DFT results

Crystal; Space group; Theory; Remark; Result
orthorhombic titanium(III) orthophosphate; Pnma; r²SCAN+U; -; electron effective mass m* 4.80 mₑ
CoSn (10-10) (P6/mmm) contact to BaSe3 (100) (P-421m); -; r²SCAN+rVV10 with HSE06 band edges; this method failed a lab check: a barrier's change between two metals on one substrate; "n-type SBH 1.04 eV; p-type SBH 0.814 eV"
orthorhombic CsTlCaO3; Cmcm; DD-r²SCANH with spin-orbit coupling; -; energy by which the lowest direct gap exceeds the band gap with the DD-r2SCANH functional 0.01 eV
rhombohedral BaScSe2; R-3m; DFT-PBEsol; -; "elastic stiffness coefficient c13 49.82 GPa; elastic stiffness coefficient c33 106.1 GPa; elastic stiffness coefficient c44 53.43 GPa; direction-averaged Drude plasma frequency 3.967 eV; unscreened plasma energy in the basal plane 4.055 eV; unscreened plasma frequency along c 3.785 eV"